Calculated properties

[hybrid DFT (HSE06)] tetragonal ScZrRuAu (space group No. 99), at the lattice parameters of ScZrRuRh (remark: doubtful): ⟨vF⟩ = 5.518 10⁵ m/s
[AM05] tetragonal Y₂IrZn (space group No. 123) (remark: doubtful): ⟨vF⟩ = 5.248 10⁵ m/s
[BLYP+U] tetragonal Lu₂PdAg (space group No. 123) (remark: doubtful): ⟨vF⟩ = 5.194 10⁵ m/s